K$_{2}$V$_{3}$O$_{8}$ fresnoite; r2SCAN+U; band-gap shift per unit pressure: -31.0 meV/GPa; calculated band gap volume deformation potential: 0.93 eV; calculated volume deformation potential of the minimum direct band gap: 0.96 eV; volume dependence of the magnetic moment, ∂ln m/∂ln V: 0.08; hydrostatic bulk modulus: 30.1 GPa
Cs$_{3}$InO$_{3}$ [P2$_{1}$/c]; r2SCAN+rVV10; band-gap shift per unit pressure: 111 meV/GPa; calculated band gap volume deformation potential: -3.86 eV; calculated volume deformation potential of the minimum direct band gap: -3.91 eV; hydrostatic bulk modulus: 34.6 GPa